orthorhombic La2Au3Al in #69 by DFT-r2SCAN -> E_above_hull 31 meV atom⁻¹, cohesive energy of the solid 4.46 eV/atom, DOS at the Fermi level 0.77 per eV per atom, unrenormalized Sommerfeld coefficient γ_0 10.92 mJ/(mol K²), density ρ 10.27 g/cc, SOC-corrected formation energy -0.870 eV/atom
BiGaSe in P3m1 by r2SCAN+rVV10 -> E_above_hull 76 meV atom⁻¹, cohesive energy of the solid 3.14 eV/atom, DOS at the Fermi level 0.16 per eV per atom, unrenormalized Sommerfeld coefficient γ_0 1.14 mJ/(mol K²), density ρ 7.09 g/cc, SOC-corrected formation energy -0.369 eV/atom
orthorhombic La2Co5Ni5 in #47 by DFT-r2SCAN -> E_above_hull 97 meV atom⁻¹, cohesive energy of the solid 4.63 eV/atom, DOS at the Fermi level 0.74 per eV per atom, unrenormalized Sommerfeld coefficient γ_0 20.9 mJ/(mol K²), density ρ 8.33 g/cc
triclinic Pd13Cu2 in #2 by DFT-r2SCAN -> E_above_hull 10 meV atom⁻¹, cohesive energy of the solid 4.10 eV/atom, DOS at the Fermi level 1.21 per eV per atom, unrenormalized Sommerfeld coefficient γ_0 42.9 mJ/(mol K²), density ρ 11.49 g/cc
monoclinic Fe2Ni3 in #12 by DFT-r2SCAN -> E_above_hull 41 meV atom⁻¹, cohesive energy of the solid 4.73 eV/atom, DOS at the Fermi level 0.66 per eV per atom, unrenormalized Sommerfeld coefficient γ_0 7.80 mJ/(mol K²), density ρ 8.62 g/cc
tetragonal La2Pd4ZnAl3 in #115 by DFT-r2SCAN -> E_above_hull 13 meV atom⁻¹, cohesive energy of the solid 4.49 eV/atom, DOS at the Fermi level 0.69 per eV per atom, unrenormalized Sommerfeld coefficient γ_0 16.2 mJ/(mol K²), density ρ 7.17 g/cc
monoclinic Ba2Au2Al in #12 by DFT-r2SCAN -> E_above_hull 68 meV atom⁻¹, cohesive energy of the solid 3.57 eV/atom, DOS at the Fermi level 0.60 per eV per atom, unrenormalized Sommerfeld coefficient γ_0 7.10 mJ/(mol K²), density ρ 7.56 g/cc, SOC-corrected formation energy -0.683 eV/atom
tetragonal Pd8Sn in #139 by DFT-r2SCAN -> E_above_hull 1 meV atom⁻¹, cohesive energy of the solid 4.25 eV/atom, DOS at the Fermi level 0.98 per eV per atom, unrenormalized Sommerfeld coefficient γ_0 20.79 mJ/(mol K²), density ρ 11.65 g/cc, SOC-corrected formation energy -0.239 eV/atom